Calculated properties

Formula; Space group; Theory; Remark; Net magnetic moment [μB per formula unit]
tetragonal Zn8Mg19N18; I4/mmm, tetragonal; r2SCAN; -; 0.00
cubic In2Ir4Nb3Sb3; P-43m, cubic; r2SCAN+rVV10; -; 0.00
tetragonal BiPd12Mn2Sb; I4/mmm, tetragonal; PBEsol; another spin order may be lower; 9.29
tetragonal BiGaPd2Hf2; P-4m2, tetragonal; r2SCAN; -; 0.00
tetragonal AlMnLi2Te4; I-4, tetragonal; PBE; -; 4.0
orthorhombic yttrium nickelate; Pnma, orthorhombic; PBEsol; -; 0.79
MnAlSi2; Pnma; r2SCAN; -; 0.00
monoclinic cadmium chloride; C2/m, monoclinic; r2SCAN+D4; -; 0.00